Computed values

r2SCAN run on Pb6Sn(CO3)7 in P6_3 finished: magnetic moment = 0.00 μB/atom